Simulation summary

[BEEF-vdW] Ru2Be17 in R-3m, compare: mixture: E_f (BEEF-vdW) = -0.180 eV per atom, formation energy uncertainty from the BEEF-vdW ensemble = 0.028 eV per atom, ensemble error estimate for the energy with respect to the mixture of competing phases = 33 meV/atom, fraction of the ensemble in which it is lower in energy than the mixture of competing phases = 53 %